Calculated properties

DFT (r2SCAN) gives hexagonal perovskite NaBa3Ru2O9 a per-atom electron population of the occupied Ba(5p) states of 5.9, an occupied Ba 5p band center relative to the Fermi level of -11.73 eV, a per-atom electron population of the occupied Ru(4d) states of 5.5, an occupied Ru 4d band center relative to the Fermi level of -4.73 eV, a per-atom electron population of the occupied O(2p) states of 5.0 and an occupied O 2p band center relative to the Fermi level of -3.02 eV. DFT (r2SCAN) predicts that hexagonal BaRh6Sb4 (P-6m2) has a product of resistivity and electron mean free path along the least favourable axis of 21.4 ×10⁻¹⁶ Ω m². DFT (r2SCAN) gives monoclinic Na2LiCuF6 (P21/c) a net magnetic moment μ of 0.00 μB per atom. DFT (r2SCAN) predicts that hexagonal Hf4BiSbAs2 (P-6m2) has an unscreened plasma energy of the conduction electrons of 2.42 eV, a smallest principal value of unscreened ħω_p of 2.01 eV, a first (lowest) plasmon energy of 18.62 eV, a solar absorptance αs (opaque) of 48 %, a visible light transmittance of a 10 nm film of 28 % and a width of the energy range where the principal components of Re ε differ in sign of 0.00 eV. r2SCAN+rVV10 gives amorphous germanium-arsenic-selenium (28 at.% Ge, 41 at.% As and 31 at.% Se) (remark: a learned potential made the glass) a mass density of 4.67 g/cm³. PBEsol+SOC predicts that trigonal SrCuTeO6 (P-31m) has a DOS within ~0.4 eV of EF of 0.385 states/eV per atom, a highest spin magnetic moment among all atomic sites of 0.157 Bohr magnetons and a maximum absolute local orbital moment of 0.011 Bohr magnetons. r2SCAN+D3(BJ) gives hexagonal CHCl3 (chloroform) (P63) (under 3 GPa pressure) a conduction-band effective mass of 1.26 m_e. DFT (r2SCAN) gives hexagonal RbNdTa2O6 (P-62c) a ρ of 8.43 g/cm³ and an energy relative to the most stable decomposition products of 260 meV per atom. DFT (r2SCAN) gives tetragonal BaAu4In4 (P42/nmc) a Fermi-level density of states g(EF) in the presence of SOC of 0.43 per eV per atom. DFT (r2SCAN) gives the neutral phosphorus vacancy in tetragonal Cr5B2P (I4/mcm) (P-rich limit) a formation energy E_f of 4.25 eV. r2SCAN+rVV10 predicts that monoclinic BaS2 (barium disulfide) (C2/c) (evaluated at temperature T = 300 K) has a κL along a of 2.9 W/(m·K), a lattice thermal conductivity κl in the b direction of 3.5 W/(m·K) and a κL along c of 3.3 W/(m·K). DFT (r2SCAN) gives orthorhombic La3InSn6 (Cmmm) an imaginary part of the interband dielectric function at 0.5 eV of 98, an imaginary part of the interband dielectric function at 0.75 eV of 59, an imaginary part of the interband dielectric function at 1 eV of 37, an imaginary part of the interband dielectric function at 1.25 eV of 28, an imaginary part of the interband dielectric function at 1.5 eV of 23 and an imaginary part of the interband dielectric function at 2 eV of 20. r2SCAN with spin–orbit coupling predicts that rhombohedral NaLiPb2Cl6 (R3) has a spin splitting ΔEVB of 9 meV, an α (VB spin splitting) of 0.12 eV Å, a CB spin splitting of 190 meV and a SOC-induced spin-splitting parameter α (conduction band) of 0.83 eV Å. DFT (r2SCAN) predicts that MgZnAl (Imma) has a unit cell dimension a of 5.209 Å, a length of lattice vector b of 5.436 Å, a c-axis lattice parameter of 7.321 Å, a ρ of 3.738 g/cm³ and a mean NN distance of 2.752 Å. r2SCAN+rVV10 predicts that triclinic Sn2Se3S (P-1) has a formation energy per atom of -0.45 eV atom⁻¹. DFT (r2SCAN) predicts that hexagonal TiVInC (P-6m2) has a CIE 1976 lightness of 76, a CIELAB a* of -3, a CIELAB b* of 1 and a chroma C* of 3.